{"compound": "RhMnCa", "space_group": "No. 129", "method": "r²SCAN", "magnetic moment [μB per formula unit]": 0.00}
{"compound": "potassium metaphosphate", "space_group": "No. 160", "method": "r²SCAN", "total magnetic moment per formula unit [μB]": 0.00}
{"compound": "AmCs2Br5", "space_group": "No. 62", "method": "r2SCAN+rVV10", "net moment per formula unit [μB]": 6.0}
{"compound": "Sr2TlSbO6", "space_group": "No. 148", "method": "r²SCAN", "M_tot per f.u. [Bohr magnetons]": 0.00}